DFT results

| Crystal | Space group | Method | Remark | Result |
|---|---|---|---|---|
| ZrZnPbAl | Pmmm | DFT-r2SCAN | - | unit-cell volume (4 atoms) 78.57 Å³ |
| KHS | P21/m | rev-vdW-DF2 | - | unit-cell volume (Z = 2) 135.7 Å³ |
| Ti2SSe2Te | P3m1 | rev-vdW-DF2 | - | unit-cell volume (6 atoms) 135.9 Å³ |
| MnFe14Ga | Pm-3m | DFT-r2SCAN | - | unit-cell volume 192.2 Å³; number of formula units Z 1 |
| InB3SbAs3 | P1 | DFT-PBEsol | - | unit-cell volume (16 atoms) 284.8 Å³ |
| Cs3RbMg2Pb2 | Pm | DFT-r2SCAN | - | unit-cell volume (8 atoms) 383.4 Å³ |
| SnZrSe2Te2 | Cm | rev-vdW-DF2 | - | unit-cell volume 353.3 Å³; number of formula units Z 2 |
| PbCa3O4 | Pm-3m | WC | - | unit-cell volume 117.8 Å³; number of atoms in the cell 8 |
| La2SrIn | P4/mmm | DFT-HSE06 | - | unit-cell volume 148.2 Å³; number of atoms in the cell 4 |
| Pd4S | P-421c | DFT-PBE | - | unit-cell volume 152.1 Å³; number of atoms in the cell 10 |
| Ta4Mo3 | P6/mmm | MS1 | - | unit-cell volume 120.5 Å³; number of atoms in the cell 7; volume per atom 17.22 Å³ |
| CeNiMg3Al | Cmcm | DFT-r2SCAN | doubtful | unit-cell volume 505.5 Å³; number of atoms in the cell 24; volume per atom 21.06 Å³ |
| rocksalt HfN | Fm-3m | DFT-PBE | - | unit-cell volume (8 atoms) 94.08 Å³ |
| monoclinic WO3 | P21/c | DFT-PBEsol | - | unit-cell volume (Z = 8) 439.8 Å³ |
| GaIn5As3Sb3 | Pmm2 | N12 | - | unit-cell volume (12 atoms) 364.2 Å³ |
| CaIn3Bi4 | C2/m | r2SCAN+rVV10 | - | unit-cell volume 467.8 Å³; number of formula units Z 2 |